When Mn<sub>6</sub>Co<sub>5</sub>Pt (space group Immm) is calculated with PBEsol, the unit cell volume (Z = 2) is 280.9 Å³ and the volume per atom is 11.71 Å³.

When TlRuTeO<sub>6</sub> (space group P312) is calculated with r2SCAN, the unit cell volume (9 atoms) is 144.7 Å³.

When AgCuMnSiTe<sub>4</sub> (space group I-4) is calculated with PBEsol, the unit cell volume (16 atoms) is 443.5 Å³.

When LuBiCl<sub>3</sub>F<sub>3</sub> (space group P-6) is calculated with HSE06, the unit cell volume (Z = 1) is 143.4 Å³.

We ran HSE06 on In<sub>3</sub>AlPAs<sub>3</sub> (space group R3m) and found that its unit cell volume (hexagonal axes) is 631.8 Å³ and its number of atoms in the cell is 24.

We ran LDA on rubidium hexachlorotellurate (space group Fm-3m) and found that its unit cell volume (36 atoms) is 966.4 Å³.

When NbFe<sub>2</sub>Te<sub>3</sub> (space group P2<sub>1</sub>/m) is calculated with rVV10, the unit cell volume (Z = 2) is 288.3 Å³.

We ran PBEsol on Ni<sub>3</sub>In<sub>2</sub>Bi<sub>2</sub> (space group C2/m) and found that its unit cell volume is 263.3 Å³ and its number of atoms in the cell is 14.

We ran r2SCAN on TiWB<sub>4</sub> (space group Immm) and found that its unit cell volume (12 atoms) is 102.6 Å³ and its volume per atom is 8.550 Å³.

We ran r2SCAN on Sn<sub>2</sub>PN<sub>3</sub> (space group P2<sub>1</sub>) and found that its unit cell volume is 161.6 Å³ and its number of atoms in the cell is 12.

When ThIr<sub>2</sub>Ge<sub>2</sub> (space group P4/nmm) is calculated with PBEsol, the unit cell volume (10 atoms) is 180.2 Å³.

When Ti<sub>4</sub>CoCu<sub>3</sub> (space group I4mm) is calculated with HSE06, the unit cell volume (Z = 2) is 223.0 Å³ and the volume per atom is 13.94 Å³.